Compound & Symmetry & Theory & Spin moment per Co atom [μ_B] & lab value \\
\hline
Al5Co2 & P63/mmc, hexagonal & r2SCAN+D4 & 0.00 & - \\
cubic cobalt(II) oxide & Fm-3m, cubic & optB88-vdW & 2.33 & ordered moment 3.8 μB (for Co, bulk) \\